DFT results

crystal	symmetry	method	min. optical phonon freq. [cm^-1]	highest optical phonon frequency for q → 0 including the nonanalytic term [cm^-1]
CaPb<sub>3</sub>Te<sub>4</sub>	#221	r²SCAN+rVV10	27	159